crystal & symmetry & case & theory & remark & formation energy [eV per atom] \\
\hline
Na$_3$CuSe$_2$ & R$\bar{3}$c & - & r2SCAN+rVV10 & - & -0.96 \\
matlockite-type BaClF & P4/nmm & - & PBE+D3 & - & -3.42 \\
ScInTe$_2$ & P$\bar{6}$m2 & 2/2 superlattice & LDA & doubtful: it includes the strain energy of another functional's geometry & -0.78 \\
Fe$_8$Ni & I4/mmm & - & r²SCAN & - & -0.04 \\
Sc$_6$PtAu$_5$ & Immm & - & r²SCAN & - & -0.93 \\
KInSe$_2$ & P$\bar{3}$m1 & - & rev-vdW-DF2 & - & -0.88 \\
Ti$_2$SiGeO$_8$ & I$\bar{4}$m2 & - & r2SCAN+D3(BJ)-ATM & - & -2.76 \\
Zr$_6$C$_3$N & C2 & - & SOGGA & - & -1.00 \\
Ga$_2$SeS$_2$ & Cm & - & PBEsol & - & -0.64 \\
NaRhTe$_2$ & P$\bar{3}$m1 & - & r²SCAN & - & -0.71 \\
ZrCuAg$_2$ & I$\bar{4}$m2 & - & optB88-vdW & doubtful: it includes the strain energy of another functional's geometry & -0.03 \\
Rb$_2$Tl$_2$HgMn$_5$Te$_8$ & P2$_1$2$_1$2 & - & r2SCAN+rVV10 & - & -0.65 \\
MoInO$_4$ & Cmmm & - & HSE06 & doubtful: it includes the strain energy of another functional's geometry & -1.76 \\
LiZr$_{36}$ & P$\bar{6}$m2 & spin-restricted & r²SCAN & - & 0.08 \\
Ba$_8$Y$_4$CuMo$_3$O$_{24}$ & I4/mmm & - & r2SCAN+U+rVV10 & - & -3.00 \\
Ru$_6$CoNi$_3$ & P4mm & - & r²SCAN & doubtful: it includes the strain energy of another functional's geometry & 0.20 \\